Compound & Space group & Functional & Result \\
\hline
rhombohedral Ba₆Re₂ON₆ & No. 148 & PBEsol+DMFT at 600 K, paramagnetic & mass enhancement by DMFT 1.04; electronic heat capacity coefficient γ by DMFT, per formula unit 25.4 mJ/(mol K²); instantaneous local moment by DMFT 1.636 μB; lasting local moment by DMFT 0.20 μB; paramagnet's gap by DMFT 0.0 eV \\
hexagonal technetium(VI) oxide & No. 191 & PBEsol+DMFT at 600 K, paramagnetic & mass enhancement by DMFT 1.25; electronic heat capacity coefficient γ by DMFT, per formula unit 10.9 mJ/(mol K²); largest instantaneous local moment along one axis by DMFT 1.69 μB; paramagnet's largest lasting local moment along one axis by DMFT 0.27 μB; paramagnet's gap by DMFT 0.0 eV \\
tetragonal Sr₃Ta₅O₁₅ & No. 127 & PBEsol+DMFT at 600 K, paramagnetic & mass enhancement by DMFT 1.07; electronic heat capacity coefficient γ by DMFT, per formula unit 8.4 mJ/(mol K²); instantaneous local moment by DMFT 1.327 μB; lasting local moment by DMFT 0.07 μB; paramagnet's gap by DMFT 0.0 eV \\